Computed values

Task: estimate the EAM (force field) result for Ag4Cu (Fmmm).
Answer: cell volume (20 atoms) 324.9 Å³

Task: estimate the r2SCAN+rVV10 result for I2Li2SnTe (I4/mmm).
Answer: cell volume (Z = 6) 1050 Å³ and volume per atom 29.17 Å³

Q: What does MACE-MPA-0 (machine-learned potential) give for AgGdOTe (P4/nmm)?
A: The cell volume V is 169.2 Å³ and the number of atoms in the cell is 8.

Q: What does r²SCAN give for HN2P (P2/c)?
A: The unit cell volume is 298.6 Å³ and the number of formula units Z is 8.

Q: What does HSE give for ZrTiPd (P4/mmm)?
A: The cell volume V is 107.8 Å³ and the number of atoms in the cell is 6.

Q: What does DFT-LDA give for AlBr4Cd (P-3)?
A: The conventional cell volume (Z = 2) is 345.2 Å³.

Q: What does r²SCAN give for KCoIO6 (P312)?
A: The volume of the conventional unit cell (9 atoms) is 129.8 Å³.

Task: estimate the r2SCAN+rVV10 result for CsCdPO4 (P31c).
Answer: conventional cell volume (14 atoms) 249.5 Å³

Q: What does GGA-PBEsol give for O12Si2Y5 (C2/m)?
A: The volume of the unit cell (Z = 2) is 455.7 Å³.

Task: estimate the r²SCAN result for AlCa3Zn8 (R3m).
Answer: unit cell volume (hexagonal axes, 36 atoms) 663.1 Å³

Q: What does r²SCAN give for Ta2Co2NiSi (Ama2)?
A: The cell volume V (Z = 4) is 301.9 Å³.

Q: What does DFT-LDA give for diamond-cubic Ge (Fd-3m)?
A: The volume of the conventional unit cell (8 atoms) is 174.7 Å³.

Task: estimate the GGA-PBEsol result for Mg3AsClI2 (Pm).
Answer: unit cell volume 226.2 Å³ and number of formula units Z 1

Task: estimate the PET-OMAD-S (machine-learned potential) result for In2Al2AsSb3 (Pmm2).
Answer: conventional cell volume 240.3 Å³ and number of atoms in the cell 8

Task: estimate the OFR2 result for InPbSb2 (R-3m).
Answer: unit cell volume (hexagonal axes, 12 atoms) 348.0 Å³

Q: What does GGA-PBEsol give for Sc2NiAl3 (P-3m1)?
A: The conventional cell volume (6 atoms) is 97.59 Å³ and the volume per atom is 16.26 Å³.